Calculated properties

ordered AgGa0.5Al0.5Se2 (space group I-4, tetragonal) / DFT-r2SCAN / Frohlich mass (hole) 0.59 m_0 / electron Fröhlich mass 0.14 m_0
InGaO3 II / DFT-r2SCAN / Frohlich mass (hole) 2.5 m_0 / electron Fröhlich mass 0.23 m_0
As2 Cu1 Ga3 Te2 (space group P-4m2, tetragonal) / DFT-r2SCAN / Frohlich mass (hole) 0.33 m_0 / electron Fröhlich mass 0.051 m_0
CuBeGaSe3 (space group Cm) / DFT-r2SCAN / Frohlich mass (hole) 1.4 m_0 / electron Fröhlich mass 0.16 m_0
Ba1 P2 Sr1 Zn1 (space group Cmc21, orthorhombic) / DFT-r2SCAN / Frohlich mass (hole) 0.48 m_0 / electron Fröhlich mass 0.43 m_0
MgSnSb2 (space group I-42d) / DFT-r2SCAN / Frohlich mass (hole) 0.25 m_0 / electron Fröhlich mass 0.076 m_0